{"formula": "Cr₂O₃ (011̄2) [R3̄c] grown on CdCN₂ (011̄2) [R3̄m]", "xc": "r2SCAN+rVV10", "W_sep [J/m²]": 1.02, "minimum distance across the interface d_min [angstrom]": 2.09, "dipole potential step across the interface [eV]": 0.816}
{"formula": "triclinic C₁₄H₁₁LiO₄", "sg": "P1̄", "case": "V(O), 2i site, fractional coordinates 0.34, 0.66, 1.0, in equilibrium with the competing phases the host would decompose into", "xc": "r2SCAN+rVV10 with HSE06 band edges", "remark": "further charges may be stable", "defect formation enthalpy with the Fermi energy at midgap [eV]": 0.66}
{"formula": "cryolite-type Na₃FeF₆", "xc": "r2SCAN+U", "root-mean-square displacement of sodium atoms along a at 298 K [angstrom]": 0.127, "square root of the b-axis mean-square displacement of Na at 298 K [angstrom]": 0.116, "rms displacement of Na along c at 298 K [angstrom]": 0.146, "root-mean-square displacement of iron atoms along a at 298 K [angstrom]": 0.091, "square root of the b-axis mean-square displacement of Fe at 298 K [angstrom]": 0.086, "rms displacement of Fe along c at 298 K [angstrom]": 0.092}
{"formula": "monoclinic ordered Hf₀.₅Zr₀.₅S₂", "sg": "P2/m", "case": "uniaxial strain ε = -3% along [010]", "xc": "HSE06+D3", "V/N [A^3/atom]": 22.8}
{"formula": "trigonal TiNb₃Ge₂C₂", "sg": "P3m1", "xc": "DFT (r2SCAN)", "modulus of elasticity in shear [GPa]": 86.1, "elastic modulus (E) [GPa]": 225, "Poisson's ratio ν": 0.30, "ρ [g/cm3]": 7.30, "bulk modulus under hydrostatic loading [GPa]": 191, "Ranganathan–Ostoja-Starzewski anisotropy index": 1.4}
{"formula": "monoclinic C₂₄H₁₂Cl₄FeO₁₀S₈", "sg": "C2/m", "xc": "r2SCAN+rVV10", "minimum Fe–O interatomic distance [angstrom]": 2.03}
{"formula": "rhombohedral ZrTe₂", "sg": "R3̄m", "case": "P = 4.5 GPa", "xc": "r2SCAN+D3(BJ)-ATM+SOC", "V/N [A^3/atom]": 28.4}
{"formula": "tetragonal Ti₂N₂O", "sg": "I4/mmm", "xc": "DFT-PBEsol", "remark": "doubtful: two programs disagree under PBEsol", "average linear thermal expansion coefficient at 300 K [ppm/°C]": 1.475}
{"formula": "CuSn4", "sg": "P4/mmm", "xc": "DFT (r2SCAN)", "plasma frequency ω_p [eV]": 8.72, "RMS Fermi velocity [×10⁵ m/s]": 12.4, "electrical resistivity times electron MFP [×10⁻¹⁶ Ω m²]": 8.49, "min. plasma freq. [eV]": 8.61, "maximum plasma energy ħω_p [eV]": 8.96, "resistivity–mean free path product along the best axis [×10⁻¹⁶ Ω m²]": 8.28}
{"formula": "hexagonal ScRuP", "sg": "P6̄2m", "case": "hole-type charge carriers", "xc": "HSE06 + SOC", "Seebeck coefficient α for a doping density of 1e+18/cm³ at 600 K [μV K⁻¹]": -4, "Seebeck coefficient α for a doping density of 1e+19/cm³ at 600 K [μV K⁻¹]": -4, "Seebeck coefficient α for a doping density of 1e+20/cm³ at 600 K [μV K⁻¹]": -4, "Seebeck coefficient α for a doping density of 1e+21/cm³ at 600 K [μV K⁻¹]": -5}
{"formula": "amorphous Sb32Si7Te61", "xc": "r2SCAN+rVV10", "remark": "a learned potential made the glass; this method failed its lab check; its conductivities tend to be low", "k_AF (T = 600 K) [W/(m K)]": 0.148}
{"formula": "triclinic Sr₂InReN₄", "sg": "P1̄", "xc": "DFT (r2SCAN)", "energy offset between the first and second valence bands [eV]": 0.19}